Compound & Symmetry & Case & Theory & Result \\
\hline
InBiO$_4$ & Cmmm & -0.75% biaxial strain in the (001) plane & r2SCAN+D3(BJ) & volume 13 Å³/atom \\
Y4NiIn3 & P4/mmm & - & DFT-r2SCAN & mean Bader basin volume (Y) 17.8 Å³; mean Bader basin volume (Ni) 24.5 Å³; mean Bader basin volume (In) 33.7 Å³ \\